Simulation summary

Q: What does r2SCAN+rVV10 give for NiSb2Se4 in #12?
A: The in-plane electron mass is 0.61 m_0, the n-type DOS effective mass is 2.3 m_0, the effective density of states for electrons at T = 300 K is 9e+19 cm⁻³, the separation between the lowest conduction band and the next one of the same spin is 0.13 eV, the mh* is 1.3 m_0 and the in-plane hole mass is 1.0 m_0.

Task: estimate the r2SCAN meta-GGA result for Mg14FeSn in #187.
Answer: Fe 3d electron count per atom (filled states) 6.8, occupied Fe 3d band centre relative to EF -2.95 eV, Sn 5s electron count per atom (filled states) 1.8, occupied Sn 5s band centre relative to EF -7.57 eV, Sn 5p electron count per atom (filled states) 4.2 and occupied Sn 5p band centre relative to EF -3.00 eV

Q: What does r2SCAN meta-GGA give for CsK2TcO4 in I-42m?
A: The E_hull is 0.0 meV atom⁻¹, the cohesive energy (E_coh) is 4.24 eV per atom and the mass per unit volume is 3.68 g/cm^3.

Task: estimate the r2SCAN meta-GGA result for TlP4N7 in #31.
Answer: Tl 6s electron count per atom (filled states) 2.0, DOS-weighted average of E − E_VBM over occupied Tl 6s states -2.87 eV, Tl 6p electron count per atom (filled states) 0.6, DOS-weighted average of E − E_VBM over occupied Tl 6p states -3.13 eV, P 3p electron count per atom (filled states) 1.5 and DOS-weighted average of E − E_VBM over occupied P 3p states -7.50 eV

Task: estimate the r2SCAN meta-GGA result for B4TeO8 in #15.
Answer: root-mean-square displacement of B along one axis at 298 K 0.061 angstrom, root-mean-square displacement of Te along one axis at 298 K 0.069 angstrom and root-mean-square displacement of O along one axis at 298 K 0.066 angstrom

Task: estimate the PBEsol+D3(BJ) result for MgZnAl4O8 in Amm2.
Answer: average electron effective mass 0.38 m_0

Task: estimate the HSE06 hybrid DFT result for Ru2VSi in #225.
Answer: spin moment at the V site 1.05 μ_B

Task: estimate the r2SCAN meta-GGA result for Sr2RhPt3Sb4 in #115.
Answer: calculated Eg (with SOC) 0.00 eV

Q: What does PET-OMat-S (machine-learned potential) give for Mn4InAl in Cmmm?
A: The B0 is 146 GPa.

Task: estimate the r2SCAN meta-GGA result for SrAl4 in #139.
Answer: ωp (E ∥ a) 5.1 eV and plasma energy along the c axis 2.4 eV

Q: What does r2SCAN+rVV10 give for C11H9Cl2N3O in #2?
A: The n-type DOS effective mass is 7.6 m_0, the effective density of states for electrons at T = 300 K is 5.3e+20 cm⁻³, the energy distance from the lowest conduction band to the next is 0.47 eV, the mh* is 8.1 m_0, the hole DOS effective mass is 12 m_0 and the valence band effective density of states Nv at 300 K is 1.1e+21 cm⁻³.

Task: estimate the r2SCAN+rVV10 result for TlPdI2Br6 in #1.
Answer: average electron effective mass 1.70 m_0